Computed values

r2SCAN predicts that rhombohedral strontium ruthenium oxide (Sr₃Ru₂O₉) (R3̄m) has a total magnetic moment of 0.00 μB per formula unit. r2SCAN gives rhombohedral Cr₆TeO₁₂ (R3̄) a net magnetic moment of 16.00 μB per formula unit. r2SCAN predicts that orthorhombic lithium lanthanum rhodium oxide (LiLa₄RhO₈) (Cmmm) has a total spin moment of 0.00 μB/formula unit. HSE06 predicts that Ca2MgSi2O7 (C2/c) has a net magnetic moment of 0.00 μB/formula unit. MS-PBEl gives tetragonal intermetallic AlCrRh₄Ga₂ (P4/mmm) a net moment of 0.00 μB/formula unit. r2SCAN predicts that tetragonal barium copper fluoride (BaCuF₄) (I4/mcm) has a magnetic moment per formula unit of 0.00 μB. PBEsol gives tetragonal Ca₂BeGe₂O₇ (P4̄2₁m) a magnetic moment of 0.00 μB/formula unit. HSE06 gives Li4NCl (R-3m) a magnetic moment of 0.00 μB/formula unit.